Q: What does vdW-DF-cx give for ZnGeN$_{2}$ (#187)?
A: The volume of the conventional unit cell (4 atoms) is 51.80 Å³.

Task: estimate the PBEsol result for BaSr$_{2}$Au$_{3}$O$_{6}$ (#12).
Answer: unit cell volume (Z = 2) 490.4 Å³

Task: estimate the r2SCAN result for Pb$_{2}$HgSe$_{2}$Te (#8).
Answer: volume of the conventional unit cell (Z = 2) 374.5 Å³

Q: What does PBE give for GeSe$_{2}$O$_{6}$ (#14)?
A: The volume of the unit cell (18 atoms) is 266.7 Å³ and the volume per atom is 14.82 Å³.

Task: estimate the PBE+D3(BJ) result for MoSSe (#186).
Answer: cell volume 110.5 Å³ and number of formula units Z 2

Task: estimate the r2SCAN+rVV10 result for PdTeO$_{3}$ (#12).
Answer: unit cell volume 303.4 Å³, number of formula units Z 4 and volume per atom 15.17 Å³

Task: estimate the HSE06 result for La$_{2}$C$_{2}$N$_{4}$ClF (#6).
Answer: conventional cell volume 153.0 Å³, number of atoms in the cell 10 and volume per atom 15.30 Å³

Task: estimate the PBEsol result for Sn$_{2}$PbCdS$_{4}$ (#65).
Answer: unit cell volume 368.2 Å³, number of atoms in the cell 16 and volume per atom 23.01 Å³

Task: estimate the r2SCAN+D3(BJ)-ATM+SOC result for A15 Nb$_{3}$Si.
Answer: volume of the conventional unit cell 131.2 Å³ and number of atoms in the cell 8

Q: What does LDA give for ZnSnPAs (#156)?
A: The unit cell volume is 91.62 Å³ and the number of atoms in the cell is 4.

Task: estimate the HSE06 result for GdAlO$_{3}$ perovskite.
Answer: conventional cell volume 207.0 Å³ and number of formula units Z 4

Task: estimate the HSE06+D3 result for hexagonal CdTe (#186).
Answer: unit cell volume 134.0 Å³ and number of formula units Z 2